Simulation summary

## TiO$_2$ (space group Pnma)
r2SCAN results
unit cell volume (12 atoms): 198.3 Å³

## AlGaS$_3$ (space group Cmc2$_1$)
rVV10 results
unit cell volume: 403.1 Å³
number of formula units Z: 4
volume per atom: 20.16 Å³

## Hf4S5 (space group Pmn21)
r²SCAN+rVV10 results
unit cell volume (18 atoms): 335.7 Å³

## Cd$_7$ZnS$_2$Se$_2$Te$_4$ (space group Pm)
PET-OMat-S (machine-learned potential) results
unit cell volume: 498.5 Å³
number of formula units Z: 1

## Hg$_2$GeSiAs$_4$ (space group I-4)
PET-OMat-S (machine-learned potential) results
unit cell volume: 413.7 Å³
number of formula units Z: 2
volume per atom: 25.86 Å³

## Ti$_3$Te$_4$ (space group P6$_3$/m)
r2SCAN results
unit cell volume (Z = 2): 383.6 Å³
volume per atom: 27.40 Å³

## PtSi (space group Pm-3m)
r2SCAN results
unit cell volume (Z = 1): 28.50 Å³
volume per atom: 14.25 Å³

## WNbC$_2$ (space group R-3m)
PET-MAD-S 1.6 (machine-learned potential) results
unit cell volume (hexagonal axes, Z = 3): 129.8 Å³